DFT results

Formula  Symmetry  Functional  Result
PbSiN2  P3m1  PET-OMat-S+D3(BJ) (machine-learned potential)  unit cell volume 59.68 Å³; number of atoms in the cell 4
PbZrO4  I4_1/a  HSEsol  unit cell volume (Z = 4) 281.0 Å³
hafnium silicate  F-43m  PET-MAD-S 1.6+D3(BJ) (machine-learned potential)  unit cell volume 547.8 Å³; number of formula units Z 4
MgInB4  P6/mmm  DFT-PBEsol  unit cell volume 61.24 Å³; number of formula units Z 1